Simulation summary

Cr2Pt3 in I4/mmm by r2SCAN meta-GGA (remark: doubtful: it relaxed to a cell whose proportions differ from the given one's by over 8%) → conventional cell volume (10 atoms) 148.7 Å³, volume per atom 14.87 Å³
rhombohedral CsNS₃ in R3m, #160 by PET-MAD-S 1.6 (machine-learned potential) → conventional cell volume (hexagonal axes) 439.8 Å³, number of atoms in the cell 15, volume per atom 29.32 Å³
Ti5Ru6Sb in Immm by r2SCAN meta-GGA → conventional cell volume (Z = 2) 352.6 Å³
orthorhombic HgZn₃S₃Se in Amm2, #38 by r2SCAN+SOC → conventional cell volume 348.4 Å³, number of formula units Z 2, volume per atom 21.77 Å³
tetragonal ZnPt₁₂Ni₃ in P4/mmm, #123 by r2SCAN meta-GGA → conventional cell volume 230.4 Å³, number of formula units Z 1
rutile MgF₂ by PBE+D3(BJ) → conventional cell volume 66.18 Å³, number of formula units Z 2
orthorhombic VTaP in Pnma, #62 by r2SCAN meta-GGA → conventional cell volume (12 atoms) 165.5 Å³
monoclinic HfSSe in C2/m, #12 by r2SCAN+D3(BJ) → conventional cell volume 287.5 Å³, number of formula units Z 4
orthorhombic SnNaAs in Pca2₁, #29 by r2SCAN meta-GGA → conventional cell volume 311.5 Å³, number of formula units Z 4
Pt5Ga3 in Pmma by r2SCAN meta-GGA → conventional cell volume (Z = 2) 242.7 Å³
tetragonal Pb₂Co₂Ba in I4/mmm, #139 by DFT (PBEsol) → conventional cell volume (10 atoms) 234.0 Å³
tetragonal AlAgSiTe₄ in I4̄, #82 by HSE06 hybrid DFT → conventional cell volume (Z = 2) 433.7 Å³
rhombohedral Sr₂NF in R3̄m, #166 by r2SCAN meta-GGA → conventional cell volume (hexagonal axes) 226.0 Å³, number of atoms in the cell 12, volume per atom 18.83 Å³
orthorhombic InFe₂ in Cmmm, #65 by PET-OMat-S (machine-learned potential) (remark: not the ground state) → conventional cell volume 89.61 Å³, number of atoms in the cell 6
tetragonal Hf₂N₂Te in P4₂/nmc, #137 by r2SCAN meta-GGA → conventional cell volume 191.6 Å³, number of atoms in the cell 10
orthorhombic Sn₃Y in Cmcm, #63 by r2SCAN meta-GGA → conventional cell volume (16 atoms) 428.3 Å³, volume per atom 26.77 Å³
hexagonal AlTa₆SiC₄ in P6̄m2, #187 by DFT (PBEsol) → conventional cell volume (Z = 1) 154.4 Å³, volume per atom 12.87 Å³
cubic KRbO in P4̄3m, #215 by r2SCAN meta-GGA → conventional cell volume (Z = 4) 283.0 Å³
rhombohedral HfCe₃K₄Se₈ in R3̄m, #166 by r2SCAN+rVV10 → conventional cell volume (hexagonal axes) 1416 Å³, number of atoms in the cell 48
tetragonal BiTl₃Hg in I4mm, #107 by r2SCAN+rVV10 → conventional cell volume (Z = 2) 290.2 Å³
Ge5SiN8 in Pm by PET-MAD-S 1.6 (machine-learned potential) → conventional cell volume 167.5 Å³, number of formula units Z 1
monoclinic Ga₇Pd₄La₃ in C2/m, #12 by r2SCAN meta-GGA → conventional cell volume (Z = 2) 551.0 Å³, volume per atom 19.68 Å³
rhombohedral CsIBr₂ in R3̄m, #166 by vdW-DF3-opt1 → conventional cell volume (hexagonal axes) 448.7 Å³, number of formula units Z 3
orthorhombic NiCr₂SrF₈ in Cmmm, #65 by DFT (PBEsol) → conventional cell volume (24 atoms) 326.0 Å³, volume per atom 13.58 Å³
triclinic V₇TiO₁₆ in P1, #1 by MACE-MPA-0 (machine-learned potential) → conventional cell volume 261.0 Å³, number of atoms in the cell 24
trigonal Tl₂Zr₂N in P3̄m1, #164 by r2SCAN+rVV10 → conventional cell volume 95.25 Å³, number of formula units Z 1, volume per atom 19.05 Å³
MgLa2NbO6 in R-3 by DFT (PBEsol) → conventional cell volume (hexagonal axes, 30 atoms) 374.3 Å³
MgAlBO4 in Pc by r2SCAN meta-GGA → conventional cell volume (Z = 8) 481.6 Å³, volume per atom 8.600 Å³
rhombohedral HfMgO₃ in R3c, #161 by r2SCAN meta-GGA → conventional cell volume (hexagonal axes) 337.3 Å³, number of atoms in the cell 30
cubic AlWTaTi in F4̄3m, #216 by PET-OMat-S (machine-learned potential) → conventional cell volume (16 atoms) 265.4 Å³, volume per atom 16.59 Å³
monoclinic ZrSi₂ in P2₁/m, #11 by SevenNet-l3i5 (machine-learned potential) → conventional cell volume 101.2 Å³, number of atoms in the cell 6, volume per atom 16.86 Å³
rhombohedral K₇Pd₆Se₁₂BF₄ in R3m, #160 by r2SCAN meta-GGA → conventional cell volume (hexagonal axes) 2200 Å³, number of atoms in the cell 90